DFT results

[GGA-PBEsol] Sc2HfIr2 (#164): ab-plane ρ × λ = 14.61 10⁻¹⁶ Ω m², ρλ product along [001] = 11.93 10⁻¹⁶ Ω m², Voigt-Reuss-Hill Poisson ratio ν_VRH = 0.326, longitudinal acoustic velocity (polycrystalline average) = 4.443 km s⁻¹, polycrystalline shear wave velocity = 2.257 km s⁻¹, ΘD (elastic) = 280.7 K